DFT results

Crystal	Symmetry	Theory	Cell volume [Å³]	Number of formula units Z
In2Al2GaP4As	Imm2	DFT (PBEsol)	453.5	2